Calculated properties

Formula & Space group & Method & Result \\
\hline
ruthenium dioxide (RuO₂) & Pa3̄ & r2SCAN meta-GGA & unit cell volume (12 atoms) 113.3 Å³ \\
BaPtIn5 & P4/mmm & AM05 & unit cell volume (Z = 1) 178.5 Å³ \\
alpha-quartz silica & P3₂21 & DFT-LDA & unit cell volume (Z = 3) 109.8 Å³ \\
Hf₂NbTi₃C₆ & C2/m & MACE-MPA-0 (machine-learned potential) & unit cell volume (24 atoms) 269.4 Å³; volume per atom 11.22 Å³ \\
Cs₂CaCdSb₂ & P4̄m2 & DFT (PBEsol) & unit cell volume 227.2 Å³; number of formula units Z 1 \\
ZrTi₄N₅ & I4/m & DFT (PBE) & unit cell volume 203.4 Å³; number of atoms in the cell 20; volume per atom 10.17 Å³ \\
Cd₃SSeTe & P6₃mc & PET-OMAD-S (machine-learned potential) & unit cell volume 346.7 Å³; number of formula units Z 2 \\
Ge₅Si & P3m1 & MS2 & unit cell volume (6 atoms) 134.0 Å³ \\
Ca₁₀Ge₁₆B₆O₅₁ & Pba2 & vdW-DF3-opt2 & unit cell volume 1896 Å³; number of formula units Z 2 \\
SnSi2 & Cm & DFT (PBE) & unit cell volume (24 atoms) 599.2 Å³ \\
barium thioaluminate (BaAl₂S₄) & Cccm & PET-MAD-S 1.6 (machine-learned potential) & unit cell volume 724.2 Å³; number of atoms in the cell 28 \\
MgZr₃N & Pmmm & HSE06 hybrid DFT & unit cell volume 95.07 Å³; number of formula units Z 1; volume per atom 19.01 Å³ \\
Hg2Cr2TiS6 & C2/m & r2SCAN+rVV10 & unit cell volume (Z = 2) 463.8 Å³; volume per atom 21.08 Å³ \\
Ir10Cu2Au18Be10Al5 & I4/m & r2SCAN meta-GGA & unit cell volume 1246 Å³; number of formula units Z 2 \\
Ti₂NbTe & P4/mmm & r2SCAN meta-GGA & unit cell volume (Z = 1) 73.04 Å³ \\
AlIn₃P₂As₂ & Fmm2 & DFT (PBE) & unit cell volume 842.3 Å³; number of atoms in the cell 32 \\
NaRbBi₂Se₄ & C2 & SevenNet-0 (machine-learned potential) & unit cell volume (16 atoms) 536.4 Å³ \\
Mg3Y4Ag & P4/mmm & r2SCAN meta-GGA & unit cell volume (8 atoms) 212.5 Å³ \\
SnSiO₄ & P4̄2₁m & rigid-ion Morse (force field) & unit cell volume (12 atoms) 121.0 Å³ \\
palladium silicide (Pd₂Si) & Fm3̄m & DFT-LDA & unit cell volume 177.7 Å³; number of atoms in the cell 12 \\
Ga₄TeSe₃ & P6₃mc & rev-vdW-DF2 & unit cell volume (16 atoms) 421.4 Å³ \\
Mn5FeAs4 & C2/m & r2SCAN meta-GGA & unit cell volume 324.2 Å³; number of formula units Z 2 \\
ruthenium monoboride (RuB) & P6̄m2 & r2SCAN meta-GGA & unit cell volume 20.10 Å³; number of atoms in the cell 2; volume per atom 10.05 Å³ \\
Ga2BiSb & R3m & DFT (PBE) & unit cell volume (hexagonal axes) 380.6 Å³; number of atoms in the cell 12 \\